Calculations on Zr5Sn4 in P63/mcm with r²SCAN yield a mean atomic volume of 22 Å3/atom.
Calculations on SnBa2P2 in Pnma, no. 62 with r2SCAN+rVV10 yield a mean atomic volume of 35 Å3/atom.
With r²SCAN, we obtain for W2Ti in I4/mmm, no. 139 an orientationally averaged ρλ figure of merit of 7.079 10⁻¹⁶ Ω m², an in-plane ρλ product of 5.762 10⁻¹⁶ Ω m², a bulk resistivity × MFP, c direction of 13.05 10⁻¹⁶ Ω m², a ν_H of 0.400, a polycrystalline longitudinal sound velocity of 4.446 km s⁻¹ and a transverse elastic wave velocity in the polycrystal of 1.815 km s⁻¹.
Calculations on TiPdF8 in C2, no. 5 with r²SCAN yield an enthalpy of formation of -2.5 eV/atom.
With r2SCAN+D4 with independent particles and r2SCAN+D4's gap, where absorption reaches 1 per μm, we obtain for Ge2Sb2Te5 in R-3m, no. 166 (remark: by direct transitions alone, 0.12 eV above the indirect gap) an E(α = 1 μm⁻¹) of 0.52 eV.
With GGA-PBEsol, we obtain for PdLiH in P-6m2, no. 187 a calculated E_gap of 0.0 eV.
With HSE06, we obtain for NbAcRa2O6 in I4/m, no. 87 a calculated E_gap of 4.5 eV.
Calculations on Zn2MgO3 in I-4m2, no. 119 with GLLB-SC yield an electron band mass of 0.32 m₀.
With r²SCAN, we obtain for NiLiO2 in C2/m, no. 12 (remark: the magnetic order is undecided) a total magnetic moment per atom of 0.0 μB per atom.
Calculations on Rh2Te3 in R-3c, no. 167 with r²SCAN yield a calculated density of 8.43 g/cm^3, a formation energy ΔE_cp relative to the most competing phases of 11 meV atom⁻¹, a crystal binding energy relative to isolated atoms of 3.97 eV/atom and a DOS at E_F of 0.30 per eV per atom.
Calculations on cubic BiK3 with GGA-PBEsol (remark: without LO-TO splitting) yield a top zone-centre optical mode of 112 cm^-1.
Calculations on RuWN in P4/nmm, no. 129 with PET-OMat-S (machine-learned potential) yield a lowest optical-branch frequency at the BZ center (negative for an imaginary mode) of 88.27 cm^-1.
Calculations on the tetragonal HfH2 (1 1 2) surface with r²SCAN yield a work function Φ of 3.3 eV.
With MACE-MPA-0 (machine-learned potential), we obtain for a neutral Sc vacancy in Sc2YGaN4 in Pmmm (32-atom cell, from the pure elements) an E_f of 7.1 eV.
With GGA-PBEsol, we obtain for GaBP2 in P3m1, no. 156 (at 1.5 GPa) a lowest optical-branch frequency at the BZ center (negative for an imaginary mode) of 111.8 cm^-1, an isotropic average of the lattice thermal conductivity tensor at 300 K of 58.30 W/(m K), a lattice thermal conductivity perpendicular to the c axis at 300 K of 64.02 W/(m K), a κ_ph ∥ c at 300 K of 46.87 W/(m K) and an isotropic average of the lattice thermal conductivity tensor at 300 K in the absence of isotopic disorder of 61.63 W/(m K).
With r2SCAN, of the electrons alone, at long wavelengths, we obtain for BaNaP in P-62m, no. 189 a n_max − n_min of 0.022 and a refractive index n of 2.700.
Calculations on a freestanding sheet of 2H-VS2 (1 layer) with PBE+D3(BJ) yield a cleavage energy E_cl of 0.6 J/m^2.
With HSE06, we obtain for SiSn in P-6m2 (+2.25% biaxial strain in the (0001) plane, other dimensions held) (remark: doubtful: the step to a band edge, which was taken from another method's bands, may not hold here) a calculated E_gap of 0.4 eV.
Calculations on SnMg2SiN4 in I-4, no. 82 with HSE06@PBE yield a calculated min. direct gap of 3.834 eV.
Calculations on ordered AlP0.5As0.5 in R3m, no. 160 with HSE06+D3(BJ) yield a calculated maximum gap around the Fermi energy of 2.063 eV and a calculated E_LUMO − E_HOMO of 2.063 eV.
Calculations on NiCo2Fe3 in P-3m1, no. 164 with GGA-PBE yield a total magnetic moment per atom of 2.1 μB per atom.
With GGA-PBEsol, we obtain for diamond-cubic Ge in Fd-3m, no. 227 (at 6 GPa) a ν_H of 0.265, a polycrystalline longitudinal sound velocity of 5.400 km s⁻¹, a transverse elastic wave velocity in the polycrystal of 3.053 km s⁻¹ and a Debye temperature from elastic constants of 365.4 K. Experimentally, Ge (Fd-3m) at ambient pressure has a Poisson's ratio of 0.27 (298 K), a longitudinal speed of sound of 5.41 km/s and a Debye temperature of 360 K (approximate value). Experimentally, Ge (cubic, Fd-3m) at ambient pressure has a transverse speed of sound of 3.207 km/s (0 K).
With HSE06, we obtain for LiTl2LuF6 in P63mc an enthalpy of formation of -3.0 eV/atom.
With r²SCAN, we obtain for rhombohedral GaLaO3 an electron band mass of 0.51 m₀.
Calculations on ZnSiN2 in R3m, no. 160 with GGA-PBEsol (remark: without LO-TO splitting) yield a top zone-centre optical mode of 1005 cm^-1.
With PET-OMAD, anharmonic (SCPH), static frequency at 300 K, on a structure that the potential relaxed and DFT didn't, we obtain for Zn2Ir4ReLi in P-6m2, no. 187 (temperature: 300) a static frequency of the lowest Γ-point optical phonon at 300 K from SCPH with a machine-learned potential of 33 cm^-1.
With r²SCAN, we obtain for UGeV2O10 in C2/c, no. 15 a calculated density of 5.73 g/cm^3, a formation energy ΔE_cp relative to the most competing phases of 5 meV atom⁻¹ and a crystal binding energy relative to isolated atoms of 5.93 eV/atom.
With r2SCAN+rVV10, we obtain for TiOTe in P4/nmm a calculated density of 5.97 g/cm^3, a crystal binding energy relative to isolated atoms of 5.42 eV/atom and a DOS at E_F of 0.418 per eV per atom.
Calculations on TiNbC2 in R-3m with GGA-PBEsol yield a N(E) within ~0.2 eV of E_F of 0.313 states/eV per atom and an average electron speed at the Fermi level of 6.219 10⁵ m/s.
Calculations on LiI in Fm-3m (+1% uniaxial strain along [001]) with GGA-PBE yield a lowest optical-branch frequency at the BZ center (negative for an imaginary mode) of 78.72 cm^-1.
With PET-MAD-S 1.6 (machine-learned potential), we obtain for NbTiN2 in C2/m, no. 12 an arithmetic mean of the Voigt and Reuss shear moduli of 135.9 GPa, an E_VRH of 348.9 GPa, a ν_H of 0.283, a polycrystalline longitudinal sound velocity of 8.071 km s⁻¹, a transverse elastic wave velocity in the polycrystal of 4.437 km s⁻¹ and a Debye temperature from elastic constants of 680.1 K.
Calculations on hR3-CaSi2 (-1.2% uniaxial strain along [11-20]) with GGA-PBEsol yield a mean free path l_e of conduction electrons at 300 K of 13.68 nm.